Simulation summary

Formula; Symmetry; Method; Unit cell volume [Å³]; Number of atoms in the cell
TaNbP2O10; Amm2; WC; 378.2; 28